DFT results

Ca3HfMgO12Si3 [Ia-3]
functional: r²SCAN+U, at the ground state's structure
estimated energy separation from the Ce³⁺ 5d state to the conduction band minimum: 1.08 eV